* monoclinic zirconium(IV) oxide (No. 14): DFT-LDA conventional cell volume 135.8 Å³, number of atoms in the cell 12
* K<sub>2</sub>NaNb<sub>3</sub>S<sub>9</sub> (No. 156): GGA-PBEsol unit-cell volume 344.7 Å³, number of formula units Z 1, volume per atom 22.98 Å³
* Li<sub>4</sub>Mg<sub>4</sub>As<sub>3</sub>P (No. 215): rev-vdW-DF2 unit-cell volume (12 atoms) 232.1 Å³, volume per atom 19.34 Å³
* Au<sub>2</sub>HgGeTe<sub>4</sub> (No. 121): r2SCAN meta-GGA cell volume 507.0 Å³, number of atoms in the cell 16, volume per atom 31.68 Å³
* FePdNiPt (No. 123): MACE-MPA-0 (machine-learned potential) unit-cell volume (Z = 2) 110.2 Å³
* RbPSe6 (Pca21): BEEF-vdW unit-cell volume (32 atoms) 1046 Å³
* Nb<sub>5</sub>FeSn<sub>2</sub> (No. 140): GGA-PBE conventional cell volume 587.2 Å³, number of formula units Z 4, volume per atom 18.35 Å³
* TaNbP<sub>2</sub> (No. 7): PET-MAD-S 1.6 (machine-learned potential) volume of the conventional unit cell 126.9 Å³, number of atoms in the cell 8
* PbGe<sub>3</sub>Si<sub>8</sub> (No. 156): GGA-PBEsol conventional cell volume (Z = 1) 263.5 Å³
* GeIn<sub>2</sub>Te<sub>4</sub> (No. 166): r2SCAN+rVV10 volume of the unit cell (hexagonal axes, 21 atoms) 633.3 Å³
* gallium(I) chloride (GaCl) (No. 166): vdW-DF-C09 unit cell volume (hexagonal axes) 294.3 Å³, number of formula units Z 6
* Mg2BeO3 (Pmn21): r2SCAN meta-GGA volume of the unit cell 410.9 Å³, number of formula units Z 8
* Nb<sub>3</sub>Mo<sub>13</sub> (No. 38): CHGNet 0.3.0 (machine-learned potential) unit-cell volume 520.6 Å³, number of atoms in the cell 32
* Nb<sub>4</sub>W (No. 87): GGA-PBEsol volume of the conventional unit cell (Z = 2) 170.7 Å³
* Sr<sub>2</sub>AgAsI<sub>2</sub> (No. 194): r2SCAN+rVV10 volume of the unit cell 409.4 Å³, number of formula units Z 2, volume per atom 34.12 Å³
* AlGa<sub>2</sub> (No. 139): GGA-PBEsol volume of the unit cell (Z = 2) 102.3 Å³
* Na<sub>4</sub>In<sub>3</sub>AlTe<sub>8</sub> (No. 9): r2SCAN+rVV10 volume of the conventional unit cell (64 atoms) 2141 Å³
* Li<sub>3</sub>IrO<sub>4</sub> (No. 65): vdW-DF2 (remark: not the ground state) unit cell volume (16 atoms) 157.0 Å³
* Na<sub>7</sub>Sr<sub>8</sub>Mn<sub>8</sub>SnH<sub>48</sub> (No. 8): r2SCAN meta-GGA volume of the unit cell 1606 Å³, number of atoms in the cell 144, volume per atom 11.15 Å³
* MnFeSeTe (No. 25): PBE+D3(BJ) cell volume 76.97 Å³, number of formula units Z 1, volume per atom 19.24 Å³
* Zn3CuS4 (P-43m): SevenNet-0 (machine-learned potential) conventional cell volume 158.4 Å³, number of formula units Z 1
* Zr<sub>2</sub>AuAg (No. 123): PET-OMat-S (machine-learned potential) volume of the conventional unit cell 79.12 Å³, number of atoms in the cell 4, volume per atom 19.78 Å³
* TlCuZrSe<sub>3</sub> (No. 63): r2SCAN meta-GGA unit cell volume 579.1 Å³, number of formula units Z 4
* K2Ca2Si2O7 (C2/m): r2SCAN+rVV10 cell volume 748.3 Å³, number of formula units Z 4
* TaWSn<sub>2</sub>S<sub>8</sub> (No. 25): r2SCAN+D3(BJ) unit cell volume 255.9 Å³, number of formula units Z 1
* VNiGa (No. 194): r2SCAN meta-GGA cell volume V (6 atoms) 76.86 Å³
* Th<sub>3</sub>Sn (No. 221): GGA-PBE volume of the conventional unit cell 120.6 Å³, number of atoms in the cell 4
* VCoSi (No. 216): r2SCAN meta-GGA cell volume V (Z = 4) 155.8 Å³
* t-barium tin tetrafluoride: DFT-LDA unit cell volume 192.0 Å³, number of atoms in the cell 12
* Pb4Zn2S3Se3 (P3m1): DFT-LDA cell volume 338.4 Å³, number of atoms in the cell 12
* PtBe<sub>2</sub> (No. 63): r2SCAN meta-GGA volume of the unit cell 126.7 Å³, number of formula units Z 4
* Cu2MoTaTi2 (P4mm): GGA-PBEsol volume of the conventional unit cell (Z = 1) 87.81 Å³